{"compound": "Al2Pt8Rh", "space_group": "C2/m", "method": "r2SCAN meta-GGA", "absorption cross section per particle volume (C_abs/V) for a small sphere immersed in water, 400 to 700 nm [μm²/μm³]": 14, "absorption cross section per particle volume (C_abs/V) for a small sphere immersed in water, 700 to 1350 nm [μm²/μm³]": 2.8}
{"compound": "Rh6BaAs4", "space_group": "P-6m2", "method": "r2SCAN meta-GGA", "absorption cross section per particle volume (C_abs/V) for a small sphere immersed in water, 400 to 700 nm [μm²/μm³]": 13, "absorption cross section per particle volume (C_abs/V) for a small sphere immersed in water, 700 to 1350 nm [μm²/μm³]": 4.6}